Calculated properties

We ran HSE06 on monoclinic LaHf$_{2}$Zn$_{3}$In$_{6}$ [C2/m, #12] and found that its unit cell volume (Z = 2) is 517.3 Å³ and its volume per atom is 21.56 Å³.
When hexagonal close-packed Zn is calculated with r2SCAN, the unit cell volume (2 atoms) is 28.69 Å³.
When NaPtIn [P-62m] is calculated with PBE, the unit cell volume is 196.2 Å³ and the number of atoms in the cell is 9.
We ran PET-MAD-S 1.6 (machine-learned potential) on Al4SbTe3 [I4/mmm] and found that its unit cell volume (16 atoms) is 386.2 Å³.
When tetragonal CdCN$_{2}$ [I$\bar{4}$2d, #122] is calculated with r2SCAN+rVV10, the unit cell volume (Z = 8) is 513.3 Å³ and the volume per atom is 16.04 Å³.
We ran r2SCAN+rVV10 on trigonal HgBS [P$\bar{3}$m1, #164] and found that its unit cell volume (6 atoms) is 104.6 Å³.
We ran r2SCAN on tetragonal Ag$_{16}$Zn$_{15}$MnF$_{48}$ [I4/mmm, #139] and found that its unit cell volume is 2032 Å³ and its number of atoms in the cell is 160.
We ran PBEsol on tetragonal Co$_{4}$ZnIn$_{3}$ [P4/mmm, #123] and found that its unit cell volume (Z = 1) is 109.6 Å³.
We ran TPSS on tetragonal Nb$_{3}$W$_{4}$Mo [P4/mmm, #123] and found that its unit cell volume (8 atoms) is 132.2 Å³.
We ran r2SCAN+rVV10 on CuInSe2 [P4/m] and found that its unit cell volume (32 atoms) is 897.9 Å³.
We ran WC on Cd5S4Se [Cm] and found that its unit cell volume is 511.6 Å³ and its number of atoms in the cell is 20.
When Sr3ThAl8 [Pmma] is calculated with r2SCAN, the unit cell volume is 587.8 Å³ and the number of atoms in the cell is 24.